DFT results

formula, symmetry, theory, result
trigonal CV2, "P-3m1, No. 164", GFN1-xTB (tight binding), cell volume (Z = 1) 32.29 Å³
tetragonal platinum monosulfide, "P42/m, No. 84", HISS+SOC, unit cell volume 271.6 Å³; number of atoms in the cell 16; volume per atom 16.98 Å³
hexagonal Cd2Bi, "P63/mmc, No. 194", GGA-PBE, unit-cell volume (Z = 2) 163.4 Å³
trigonal TaV3Ga2C2, "P3m1, No. 156", r²SCAN, cell volume (8 atoms) 99.60 Å³
orthorhombic Ga3Al2P3Sb2, "Imm2, No. 44", MACE-MPA-0 (machine-learned potential), unit cell volume 477.3 Å³; number of formula units Z 2
HfTaC2, Fd-3m, r²SCAN, conventional cell volume 750.7 Å³; number of atoms in the cell 64
hexagonal rhenium tetraboride, "P63/mmc, No. 194", r²SCAN, cell volume V 80.10 Å³; number of formula units Z 2
monoclinic Sc2FeSiGe, "C2/m, No. 12", SevenNet-0 (machine-learned potential), unit cell volume 334.4 Å³; number of atoms in the cell 20
hexagonal KInGe, "P-6m2, No. 187", PBEsol+D3(BJ), volume of the unit cell (Z = 1) 89.85 Å³
Cs2Pb(SeO3)2, R-3m, r²SCAN, unit cell volume (hexagonal axes) 680.8 Å³; number of formula units Z 3
Pb4SnS3Se2, Cm, HSE, unit cell volume 550.3 Å³; number of formula units Z 2
tetragonal AgIn3As2S2, "P-4m2, No. 115", LDA, conventional cell volume 202.2 Å³; number of atoms in the cell 8
trigonal MgRh2Zn3Si2, "P3m1, No. 156", PET-OMat-S (machine-learned potential), unit-cell volume 122.6 Å³; number of formula units Z 1; volume per atom 15.33 Å³
rhombohedral BaCa4, "R-3m, No. 166", r²SCAN, volume of the conventional unit cell (hexagonal axes) 704.4 Å³; number of formula units Z 3
GeSiCSn, Pmm2, GGA-PBE, volume of the unit cell 74.85 Å³; number of formula units Z 1
In4AlSb3P2, Cm, r²SCAN+D3(BJ), cell volume (20 atoms) 589.1 Å³
demicheleite-(Br) (BiSBr), Pnma, r²SCAN+D3, cell volume V 329.8 Å³; number of atoms in the cell 12; volume per atom 27.48 Å³
orthorhombic BaNi2Si2, "Cmcm, No. 63", r²SCAN, volume of the unit cell (Z = 4) 394.6 Å³
tetragonal Mg2CdZnTe4, "P-4m2, No. 115", GGA-PBEsol, cell volume (8 atoms) 257.2 Å³; volume per atom 32.15 Å³
tetragonal ZnTi, "P4/nmm, No. 129", r²SCAN, unit cell volume 61.63 Å³; number of atoms in the cell 4
orthorhombic Ni2AgIn3, "Cmmm, No. 65", r²SCAN+rVV10, volume of the conventional unit cell (Z = 2) 221.4 Å³; volume per atom 18.45 Å³
cubic Ba2ZrGeO6, "Fm-3m, No. 225", r²SCAN, unit cell volume (40 atoms) 528.8 Å³
Ru4CuAl3, R-3m, SevenNet-l3i5 (machine-learned potential), "unit cell volume (hexagonal axes, Z = 3) 323.4 Å³; volume per atom 13.48 Å³"
NbTe, P63/mmc, LDA, unit cell volume (4 atoms) 81.41 Å³